Computed values

crystal, symmetry, case, method, remark, result
Y12In3Al, "P4/mmm, #123", -, r2SCAN meta-GGA, -, nearest neighbours (Y–Al) 3.39 Å; nearest neighbours (Y–Y) 3.39 Å; nearest neighbours (Y–In) 3.43 Å
Li2CdUCl8, "P2/m, #10", -, r2SCAN+U, -, electron effective mass 8.70 m_e
Lu4Zr3O12, "P1, #1", Lu self-interstitial, r2SCAN with HSE06 band edges, further charges may be stable, emission width at 300 K (hole capture at charge +2) 0.62 eV
MoB2O6, "Ibam, #72", -, r2SCAN meta-GGA, -, formation energy -2.24 eV/atom
ZrRuPt2, "P4/mmm, #123", Mössbauer hyperfine parameters of 99Ru, r2SCAN meta-GGA, -, isomer shift against Ru metal (Ru) -0.31 mm/s; quadrupole coupling (Ru) -0.24 mm/s; field gradient Vzz (Ru) -3.16 ×10²¹ V/m²; field gradient's asymmetry (Ru) 0.00
LaAg4In2, "I4/mmm, #139", -, DFT (PBEsol), -, bulk modulus 87 GPa
Bi6MgO8(SO4)2, C2, "Sn on Bi's site, site 4c at 0.15 0.51 0.65, in the growth that favours it most", r2SCAN with HSE06 band edges, -, formation energy with Fermi level in mid gap 1.78 eV
CuZr2N3, "P63/mmc, #194", (21-30) surface plane, r2SCAN meta-GGA, -, surface energy 1.62 J/m2
NbVC2, "P63/mmc, #194", -, r2SCAN meta-GGA, -, density 6.91 g/cm³; energy above competing phases 111 meV/atom; cohesive energy 7.10 eV/atom; states at Fermi level 0.29 per eV per atom
strontium stannate, "R-3, #148", -, r2SCAN meta-GGA, -, bulk modulus 124 GPa
Hg7Ag2, "P-31m, #162", -, DFT (PBEsol), -, density of states within about 0.2 eV of the Fermi level 0.302 states/eV per atom; elastic constant C11 118.0 GPa; elastic constant C12 125.9 GPa; elastic constant C13 109.2 GPa; elastic constant C33 110.4 GPa; elastic constant C44 -12.87 GPa
MgGaSi, "Pnma, #62", -, r2SCAN meta-GGA, -, mean Bader basin volume (Mg) 6.7 Å³; mean Bader basin volume (Ga) 19.8 Å³; mean Bader basin volume (Si) 27.2 Å³
BaIr2As2, "I4/mmm, #139", -, AM05, -, formation energy -0.64 eV/atom
Cs4BaU3S12, "Im-3m, #229", -, r2SCAN+rVV10, -, cohesive energy 4.57 eV/atom; density 4.85 g/cm³; formation energy with spin-orbit coupling -1.571 eV/atom
barium trisulfide, "P-421m, #113", positive charge carriers (holes), HSE06 + SOC, -, highest power factor over relaxation time (300 K) 11 ×10¹⁰ W/(m K² s); highest power factor over relaxation time (600 K) 33 ×10¹⁰ W/(m K² s); highest power factor over relaxation time (900 K) 44 ×10¹⁰ W/(m K² s)
MnCoSb, P4/nmm, -, r2SCAN meta-GGA, -, interband ε2 (0.5 eV) 46; interband ε2 (0.75 eV) 26; interband ε2 (1 eV) 22; interband ε2 (1.25 eV) 17; interband ε2 (1.5 eV) 13; interband ε2 (2 eV) 14
DyCo3B2, "P6/mmm, #191", -, r2SCAN meta-GGA, -, strongest Raman line 562 cm-1
Y2CrFe, "R3m, #160", -, r2SCAN meta-GGA, -, lattice constant a 3.729 Å; lattice constant c 22.51 Å
CaNi2CuGa4, "R-3m, #166", -, r2SCAN meta-GGA, -, colour CIELAB (L*) 75; colour CIELAB (a*) 0.00; colour CIELAB (b*) 4; colour CIELAB (C*) 4
AgCuHgSiSe4, "I-4, #82", Ag-site vacancy, r2SCAN with HSE06 band edges, -, transition level above valence band (0/-1) 0.04 eV; transition level below conduction band (0/-1) 0.81 eV
Hf3ZrO, C2/m, -, r2SCAN meta-GGA, -, magnetic moment 0.00 μB/atom
Cs2Cu2AuI6, "C2/m, #12", -, HSE06 hybrid DFT, -, computed least direct gap 0.77 eV; computed band gap with spin-orbit coupling 0.68 eV
Pb2SnBr6, "R-3m, #166", -, rVV10, -, volume 35.1 Å³/atom
Cs3K3MnCl8, "R-3m, #166", -, r2SCAN+U+rVV10, -, site moments (Mn) 4.55 μB